DFT results

Formula & Symmetry & Functional & Result \\
\hline
Hg2As3Br & C2/c & an independent-particle absorption spectrum (r²SCAN+rVV10, shifted to HSE06's gap) & independent-particle electronic dielectric constant 11.21; polarization-dependent absorption edge shift 0.17 eV; double refraction for 1310 nm light 0.271; real part of the complex refractive index at 1310 nm 3.47; calculated offset of the absorption edge above Eg 0.39 eV \\
Cu2AcCa2Si2 (100) & C2/m & DFT-r2SCAN & surface energy γ 0.54 J/m^2 \\
AlZnAu2 & Fm-3m & DFT-r2SCAN & spin polarization P of the electric current (P < 0 for minority spin) 0.0 %; ħω_p (minimum over directions) 9.02 eV; largest principal plasma frequency 9.02 eV; resistivity–mean free path product 9.2 10⁻¹⁶ Ω m²; ρ × λ (best axis) 9.2 10⁻¹⁶ Ω m²; highest ρλ among the transport axes 9.2 10⁻¹⁶ Ω m² \\
Sn6Cu8Li15 & R-3m & DFT-r2SCAN & magnetic moment 0.00 μ_B/atom \\